First-principles data

According to r2SCAN meta-GGA, Lu2HgS4 [Fd-3m] has an EFG asymmetry parameter η at the S site of 0.00, a S quadrupolar coupling constant CQ (absolute value) of 13.2 MHz and a highest nuclear quadrupole resonance frequency of sulfur of 6.62 MHz.
According to r2SCAN meta-GGA, Pd2PtTa [I4/mmm, No. 139] has an EFG asymmetry parameter η at the Ta site of 0.00, a Ta quadrupolar coupling constant CQ (absolute value) of 253 MHz, an EFG tensor eigenvalue Vzz for Pd of 0.66 ×10²¹ V/m² and an EFG asymmetry parameter η at the Pd site of 0.00.
At the r2SCAN+rVV10 level, ordered Ga0.75Al0.25Sb [P-43m, No. 215] shows an EFG asymmetry parameter η at the Sb site of 0.00, a Sb quadrupolar coupling constant CQ (absolute value) of 84.6 MHz and a highest nuclear quadrupole resonance frequency of antimony of 25.4 MHz.
According to r2SCAN meta-GGA, CuPt9Ta2 [P4/mmm, No. 123] has an EFG asymmetry parameter η at the Ta site of 0.00, an EFG tensor eigenvalue Vzz for Cu of 2.04 ×10²¹ V/m² and an EFG asymmetry parameter η at the Cu site of 0.00.
At the r2SCAN meta-GGA level, AcAl4PtSi2 [P4/mmm, No. 123] shows an EFG asymmetry parameter η at the Si site of 0.00.
At the r2SCAN+rVV10 level, CsLi3Pb4Cl12 [Im-3] shows an EFG asymmetry parameter η at the Pb site of 0.00, an EFG tensor eigenvalue Vzz for Cl of 6.08 ×10²¹ V/m², an EFG asymmetry parameter η at the Cl site of 0.98, a Cl quadrupolar coupling constant CQ (absolute value) of 12.0 MHz and a highest nuclear quadrupole resonance frequency of chlorine of 6.91 MHz.
At the r2SCAN meta-GGA level, AuHfZr [I4mm, No. 107] shows an EFG asymmetry parameter η at the Hf site of 0.00, an EFG tensor eigenvalue Vzz for Zr of 0.21 ×10²¹ V/m² and an EFG asymmetry parameter η at the Zr site of 0.00.
At the r2SCAN+U level, Ba4Nb3O12Ti [Im-3m, No. 229] shows an EFG asymmetry parameter η at the Nb site of 0.00, a Nb quadrupolar coupling constant CQ (absolute value) of 2.36 MHz and a highest nuclear quadrupole resonance frequency of niobium of 0.394 MHz.
According to r2SCAN meta-GGA, FeIr2Ni [I-4m2, No. 119] has an EFG asymmetry parameter η at the Fe site of 0.00, an EFG tensor eigenvalue Vzz for Ni of 0.77 ×10²¹ V/m², an EFG asymmetry parameter η at the Ni site of 0.00, a Ni quadrupolar coupling constant CQ (absolute value) of 3.01 MHz and a highest nuclear quadrupole resonance frequency of nickel of 1.51 MHz.
According to r2SCAN meta-GGA, CaPdSb [P-6m2] has an EFG asymmetry parameter η at the Sb site of 0.00, a Sb quadrupolar coupling constant CQ (absolute value) of 218 MHz and a highest nuclear quadrupole resonance frequency of antimony of 65.5 MHz.
At the r2SCAN meta-GGA level, Ir2MnTa [I4/mmm, No. 139] shows an EFG asymmetry parameter η at the Ta site of 0.00.
At the r2SCAN meta-GGA level, Au2CaIn2Mg2 [R-3m, No. 166] shows an EFG asymmetry parameter η at the In site of 0.00, an In quadrupolar coupling constant CQ (absolute value) of 451 MHz and a highest nuclear quadrupole resonance frequency of indium of 75.2 MHz.
At the r2SCAN meta-GGA level, CaRh2Si2 [I4/mmm, No. 139] shows an EFG asymmetry parameter η at the Si site of 0.00.
At the r2SCAN+rVV10 level, IrTe2 [P-3m1] shows an EFG asymmetry parameter η at the Te site of 0.00.
At the r2SCAN meta-GGA level, ZnAl2S4 [Fd-3m] shows an EFG asymmetry parameter η at the S site of 0.00, a S quadrupolar coupling constant CQ (absolute value) of 4.82 MHz and a highest nuclear quadrupole resonance frequency of sulfur of 2.41 MHz.
According to r2SCAN meta-GGA, Au2HoSi2 [I4/mmm, No. 139] has an EFG asymmetry parameter η at the Si site of 0.00.
According to r2SCAN meta-GGA, Co2AuS4 [Fd-3m] has an EFG asymmetry parameter η at the S site of 0.00, a S quadrupolar coupling constant CQ (absolute value) of 7.04 MHz and a highest nuclear quadrupole resonance frequency of sulfur of 3.52 MHz.
At the r2SCAN+rVV10 level, Bi2Pb4Se5Te2 [R-3m, No. 166] shows an EFG asymmetry parameter η at the Bi site of 0.00, an EFG tensor eigenvalue Vzz for Te of -3.57 ×10²¹ V/m² and an EFG asymmetry parameter η at the Te site of 0.00.
According to r2SCAN meta-GGA, Ca2Pt5Si2 [P4/mmm, No. 123] has an EFG asymmetry parameter η at the Si site of 0.00.
At the r2SCAN+rVV10 level, Ba2NiRuSi2 [P-4m2] shows an EFG asymmetry parameter η at the Ni site of 0.00.
At the r2SCAN meta-GGA level, FeH6Li4 [Im-3m, No. 229] shows an EFG asymmetry parameter η at the H site of 0.00, a H quadrupolar coupling constant CQ (absolute value) of 0.054 MHz and a highest nuclear quadrupole resonance frequency of hydrogen of 0.040 MHz.
According to r2SCAN meta-GGA, Sc2FePt [P4/mmm] has an EFG asymmetry parameter η at the Sc site of 0.00 and an EFG asymmetry parameter η at the Fe site of 0.00.
According to r2SCAN meta-GGA, Hf2Pt9Zn [P4/mmm, No. 123] has an EFG asymmetry parameter η at the Hf site of 0.00, an EFG tensor eigenvalue Vzz for Zn of 0.57 ×10²¹ V/m² and an EFG asymmetry parameter η at the Zn site of 0.00.
According to r2SCAN meta-GGA, Mg2SiO4 [Fd-3m] has an EFG asymmetry parameter η at the O site of 0.00, an O quadrupolar coupling constant CQ (absolute value) of 5.17 MHz and a highest nuclear quadrupole resonance frequency of oxygen of 1.55 MHz.
According to r2SCAN meta-GGA, Ir2PtRh [R3m, No. 160] has an EFG asymmetry parameter η at the Rh site of 0.00.
According to r2SCAN+rVV10, ordered Ga0.5Al0.5Sb [P-4m2, No. 115] has an EFG asymmetry parameter η at the Sb site of 0.95, a Sb quadrupolar coupling constant CQ (absolute value) of 86.1 MHz and a highest nuclear quadrupole resonance frequency of antimony of 22.9 MHz.
According to r2SCAN meta-GGA, Mg2PtSi2 [P4/mbm, No. 127] has an EFG asymmetry parameter η at the Mg site of 0.98, a Mg quadrupolar coupling constant CQ (absolute value) of 3.14 MHz, a highest nuclear quadrupole resonance frequency of magnesium of 0.834 MHz and an EFG asymmetry parameter η at the Si site of 1.
At the r2SCAN meta-GGA level, AuBaSr2 [R-3m, No. 166] shows an EFG asymmetry parameter η at the Ba site of 0.00.